Simulation summary

Fe₃AlN₄ (iron aluminum nitride) (P4̄m2, tetragonal) | r²SCAN | volume of the conventional unit cell 87.04 Å³ | number of atoms in the cell 8 | volume per atom 10.88 Å³
ordered Sr₀.₅Ca₀.₅LaAgS₃ (Pm, monoclinic) | HSE06 | unit cell volume (12 atoms) 293.5 Å³
Gd6Fe7Pt16 (Fm-3m) | PBE+U | conventional cell volume (Z = 4) 2029 Å³ | volume per atom 17.49 Å³
ZrMn₂ intermetallic (I4/mmm, tetragonal) | PBEsol | cell volume (Z = 2) 83.36 Å³
Ti₆CN₂O₃ (C2/m, monoclinic) | r²SCAN | volume of the unit cell 234.8 Å³ | number of atoms in the cell 24
PbTe (I4/mmm) | LDA | unit cell volume (Z = 4) 268.3 Å³ | volume per atom 33.53 Å³
Y₄As₂S₃ (P6̄m2, hexagonal) | LDA | unit cell volume 216.2 Å³ | number of atoms in the cell 9 | volume per atom 24.02 Å³
CoCu₃Ni₄ intermetallic (P4/mmm, tetragonal) | r²SCAN | conventional cell volume (Z = 1) 86.88 Å³ | volume per atom 10.86 Å³
In2AlPSb2 (P1) | PBEsol | volume of the conventional unit cell 175.9 Å³ | number of atoms in the cell 6
TlPb₆S₇ (thallium lead sulfide) (R3̄, rhombohedral) | r²SCAN | unit cell volume (hexagonal axes) 1111 Å³ | number of atoms in the cell 42
Cu₅Sb₄Te₅ (Imm2, orthorhombic) | r²SCAN | volume of the unit cell (Z = 2) 780.9 Å³
PtV₂Ge₄ (platinum vanadium germanide) (R3̄m, rhombohedral) | PBEsol (remark: doubtful: it relaxed to a cell whose proportions differ from the given one's by over 8%) | unit cell volume (hexagonal axes) 336.1 Å³ | number of formula units Z 3
CsNaSeF6 (P312) | PBEsol | conventional cell volume 182.0 Å³ | number of atoms in the cell 9
hexagonal Li₃P (P6₃/mmc, hexagonal) | PBEsol+D3(BJ) | unit-cell volume (8 atoms) 109.6 Å³
TaP (tantalum phosphide) (I4₁md, tetragonal) | PBEsol | unit cell volume 123.7 Å³ | number of atoms in the cell 8
OsAl3 (P42/mnm) | r²SCAN | unit cell volume (16 atoms) 281.6 Å³